{"formula": "Hf1 Nb1", "sg": "Imma, No. 74", "xc": "DFT (r2SCAN)", "shear modulus [GPa]": 41, "Young's modulus [GPa]": 111}
{"formula": "Bi2 Mg1 Se4", "sg": "R-3m, No. 166", "xc": "r2SCAN+rVV10", "shear modulus [GPa]": 22.0, "Young's modulus [GPa]": 55.2, "Poisson ratio": 0.25, "density [g/cm³]": 6.74, "hydrostatic bulk modulus [GPa]": 34.5, "universal anisotropy index": 0.92}
{"formula": "Mo5B3", "sg": "I4/mcm", "xc": "DFT (r2SCAN)", "shear modulus [GPa]": 178, "Young's modulus [GPa]": 449, "Poisson ratio": 0.26, "density [g/cm³]": 9.05, "hydrostatic bulk modulus [GPa]": 310, "universal anisotropy index": 0.07}
{"formula": "B4 Sc1 W2", "sg": "Immm, No. 71", "xc": "DFT (PBEsol)", "shear modulus [GPa]": 239, "Young's modulus [GPa]": 565}
{"formula": "Al4 Au3 Cu1 Y2", "sg": "P-4m2, No. 115", "xc": "DFT (r2SCAN)", "shear modulus [GPa]": 37.8, "Young's modulus [GPa]": 102, "Poisson ratio": 0.35, "density [g/cm³]": 8.25, "hydrostatic bulk modulus [GPa]": 111, "universal anisotropy index": 0.21}
{"formula": "NaCaPO4", "sg": "Cmcm", "xc": "DFT (r2SCAN)", "shear modulus [GPa]": 45, "Young's modulus [GPa]": 116}
{"formula": "Sc2NiGe", "sg": "P21/m", "xc": "DFT (r2SCAN)", "shear modulus [GPa]": 56, "Young's modulus [GPa]": 143}
{"formula": "Cu1 Ge3 La3", "sg": "Imm2, No. 44", "xc": "DFT (r2SCAN)", "shear modulus [GPa]": 43, "Young's modulus [GPa]": 107}